First-principles data

r2SCAN shifted to the HSE06 gap run on Ba3GaO4F (space group I4/mcm) finished: direct optical absorption onset E_onset at 1 μm⁻¹ = 5.87 eV, computed absorption onset relative to the band gap = 0.20 eV, direct optical absorption onset E_onset at 10 μm⁻¹ = 6.27 eV, absorption coefficient at 589 nm from direct transitions = 0.00 per μm, limiting efficiency of a 0.5-micrometre-thick solar cell based on the direct absorption spectrum = 0.0 %